Computed values

Crystal; Symmetry; Functional; Result
CaAgIn2; Cmcm; r²SCAN; "Ca 3d PDOS at EF (states/eV/Ca atom) 0.28; Ag 4d PDOS at EF (states/eV/Ag atom) 0.032; In 5s PDOS at EF (states/eV/In atom) 0.048; In 5p PDOS at EF (states/eV/In atom) 0.27"
La4BiPTe2; P2/m; r2SCAN+rVV10; "La 5d PDOS at EF (states/eV/La atom) 0.71; La 4f PDOS at EF (states/eV/La atom) 0.11; Bi 6s PDOS at EF (states/eV/Bi atom) 0.002; Bi 6p PDOS at EF (states/eV/Bi atom) 0.099; P 3p PDOS at EF (states/eV/P atom) 0.052; Te 5s PDOS at EF (states/eV/Te atom) 0.003"
MnPd3Zn2; P4/mmm; r²SCAN; "Mn 3d PDOS at EF (states/eV/Mn atom) 0.16; Pd 4d PDOS at EF (states/eV/Pd atom) 0.086; Zn 3d PDOS at EF (states/eV/Zn atom) 0.005"
Ba5Au2Zn5; C2/m; r²SCAN; "Ba 5d PDOS at EF (states/eV/Ba atom) 0.92; Au 5d PDOS at EF (states/eV/Au atom) 0.045; Zn 3d PDOS at EF (states/eV/Zn atom) 0.004"
Ni5As; C2/m; r²SCAN; "Ni 3d PDOS at EF (states/eV/Ni atom) 1.15; As 4s PDOS at EF (states/eV/As atom) 0.052; As 4p PDOS at EF (states/eV/As atom) 0.23"
Zr2V3Ni; P63/mmc; r²SCAN; "Zr 4d PDOS at EF (states/eV/Zr atom) 0.63; V 3d PDOS at EF (states/eV/V atom) 0.83; Ni 3d PDOS at EF (states/eV/Ni atom) 0.38"
HfIrZn11; C2/m; r²SCAN; "Hf 5d PDOS at EF (states/eV/Hf atom) 1.06; Ir 5d PDOS at EF (states/eV/Ir atom) 0.47; Zn 3d PDOS at EF (states/eV/Zn atom) 0.008"
TiTaSn4; I4/mcm; r²SCAN; "Ti 3d PDOS at EF (states/eV/Ti atom) 1.01; Ta 5d PDOS at EF (states/eV/Ta atom) 1.05; Sn 5s PDOS at EF (states/eV/Sn atom) 0.036; Sn 5p PDOS at EF (states/eV/Sn atom) 0.35"
Pt3Zn2Al; Cmmm; r²SCAN; "Pt 5d PDOS at EF (states/eV/Pt atom) 0.14; Zn 3d PDOS at EF (states/eV/Zn atom) 0.007; Al 3p PDOS at EF (states/eV/Al atom) 0.22"
Ti2VPdN; P4/mmm; r²SCAN; "Ti 3d PDOS at EF (states/eV/Ti atom) 0.49; V 3d PDOS at EF (states/eV/V atom) 0.26; Pd 4d PDOS at EF (states/eV/Pd atom) 0.15; N 2p PDOS at EF (states/eV/N atom) 0.013"
ScMgAg3; Cmcm; r²SCAN; "Sc 3d PDOS at EF (states/eV/Sc atom) 1.28; Ag 4d PDOS at EF (states/eV/Ag atom) 0.038"
La3Mn4Si4; I-43m; r²SCAN; "La 5d PDOS at EF (states/eV/La atom) 0.39; La 4f PDOS at EF (states/eV/La atom) 0.079; Mn 3d PDOS at EF (states/eV/Mn atom) 0.53; Si 3p PDOS at EF (states/eV/Si atom) 0.27"
V3Rh; Pm-3n; r²SCAN; "V 3d PDOS at EF (states/eV/V atom) 0.53; Rh 4d PDOS at EF (states/eV/Rh atom) 0.23"
Pd9GaSb2; P4/mmm; r²SCAN; "Pd 4d PDOS at EF (states/eV/Pd atom) 0.25; Ga 4s PDOS at EF (states/eV/Ga atom) 0.050; Ga 4p PDOS at EF (states/eV/Ga atom) 0.16; Sb 5s PDOS at EF (states/eV/Sb atom) 0.053; Sb 5p PDOS at EF (states/eV/Sb atom) 0.50"
Mg8Sn2Bi; C2/m; r²SCAN; "Sn 5s PDOS at EF (states/eV/Sn atom) 0.030; Sn 5p PDOS at EF (states/eV/Sn atom) 0.27; Bi 6s PDOS at EF (states/eV/Bi atom) 0.020; Bi 6p PDOS at EF (states/eV/Bi atom) 0.24"
BaPdAuBi2; P21/m; r2SCAN+rVV10; "Ba 5d PDOS at EF (states/eV/Ba atom) 0.34; Pd 4d PDOS at EF (states/eV/Pd atom) 0.34; Au 5d PDOS at EF (states/eV/Au atom) 0.090; Bi 6s PDOS at EF (states/eV/Bi atom) 0.037; Bi 6p PDOS at EF (states/eV/Bi atom) 0.52"
Ti5Ta4Nb2; P-1; r²SCAN; "Ti 3d PDOS at EF (states/eV/Ti atom) 1.38; Ta 5d PDOS at EF (states/eV/Ta atom) 1.02; Nb 4d PDOS at EF (states/eV/Nb atom) 1.08"
Ce3NiSi3; Imm2; r²SCAN; "Ce 5d PDOS at EF (states/eV/Ce atom) 0.58; Ce 4f PDOS at EF (states/eV/Ce atom) 1.55; Ni 3d PDOS at EF (states/eV/Ni atom) 0.30; Si 3p PDOS at EF (states/eV/Si atom) 0.18"
PdPt3In2Te6; P-3m1; r2SCAN+rVV10; "Pd 4d PDOS at EF (states/eV/Pd atom) 0.47; Pt 5d PDOS at EF (states/eV/Pt atom) 0.15; In 5s PDOS at EF (states/eV/In atom) 0.12; In 5p PDOS at EF (states/eV/In atom) 0.42; Te 5s PDOS at EF (states/eV/Te atom) 0.032; Te 5p PDOS at EF (states/eV/Te atom) 0.28"
Zr6VGa2; P-62m; r²SCAN; "Zr 4d PDOS at EF (states/eV/Zr atom) 0.94; V 3d PDOS at EF (states/eV/V atom) 0.58; Ga 4s PDOS at EF (states/eV/Ga atom) 0.015; Ga 4p PDOS at EF (states/eV/Ga atom) 0.32"
Ti3NbIn; Cmcm; r²SCAN; "Ti 3d PDOS at EF (states/eV/Ti atom) 1.04; Nb 4d PDOS at EF (states/eV/Nb atom) 0.63; In 5s PDOS at EF (states/eV/In atom) 0.033; In 5p PDOS at EF (states/eV/In atom) 0.25"
Ni3Pt2; R-3m; r²SCAN; "Ni 3d PDOS at EF (states/eV/Ni atom) 0.82; Pt 5d PDOS at EF (states/eV/Pt atom) 0.38"
Sr2Ta5O9; P4/mmm; r²SCAN; "Sr 4d PDOS at EF (states/eV/Sr atom) 0.023; Ta 5d PDOS at EF (states/eV/Ta atom) 0.34; O 2p PDOS at EF (states/eV/O atom) 0.026"
Y2Zn2In3; Cmcm; r²SCAN; "Y 4d PDOS at EF (states/eV/Y atom) 0.54; Zn 3d PDOS at EF (states/eV/Zn atom) 0.006; In 5s PDOS at EF (states/eV/In atom) 0.013; In 5p PDOS at EF (states/eV/In atom) 0.18"
Sc4Ni2RhAu; R-3m; r²SCAN; "Sc 3d PDOS at EF (states/eV/Sc atom) 0.55; Ni 3d PDOS at EF (states/eV/Ni atom) 0.49; Rh 4d PDOS at EF (states/eV/Rh atom) 0.25; Au 5d PDOS at EF (states/eV/Au atom) 0.11"
SmZnTl; P63/mmc; r²SCAN; "Sm 5d PDOS at EF (states/eV/Sm atom) 0.93; Zn 3d PDOS at EF (states/eV/Zn atom) 0.011; Tl 6s PDOS at EF (states/eV/Tl atom) 0.006; Tl 6p PDOS at EF (states/eV/Tl atom) 0.22"
PdCuAu2; Fm-3m; r²SCAN; "Pd 4d PDOS at EF (states/eV/Pd atom) 0.30; Cu 3d PDOS at EF (states/eV/Cu atom) 0.098; Au 5d PDOS at EF (states/eV/Au atom) 0.079"
LaMg11Rh; C2/m; r²SCAN; "La 5d PDOS at EF (states/eV/La atom) 1.74; La 4f PDOS at EF (states/eV/La atom) 0.10; Rh 4d PDOS at EF (states/eV/Rh atom) 0.62"
Mg2Ir2Ge; P4/mbm; r²SCAN; "Ir 5d PDOS at EF (states/eV/Ir atom) 0.71; Ge 4s PDOS at EF (states/eV/Ge atom) 0.078; Ge 4p PDOS at EF (states/eV/Ge atom) 0.43"
MgRh4Ga3; R-3m; r²SCAN; "Rh 4d PDOS at EF (states/eV/Rh atom) 0.26; Ga 4s PDOS at EF (states/eV/Ga atom) 0.015; Ga 4p PDOS at EF (states/eV/Ga atom) 0.091"
ScMg8; I4/mmm; r²SCAN; Sc 3d PDOS at EF (states/eV/Sc atom) 1.45
Sc2ZrAlO; P4/mmm; r²SCAN; "Sc 3d PDOS at EF (states/eV/Sc atom) 0.78; Zr 4d PDOS at EF (states/eV/Zr atom) 1.02; Al 3p PDOS at EF (states/eV/Al atom) 0.082; O 2p PDOS at EF (states/eV/O atom) 0.056"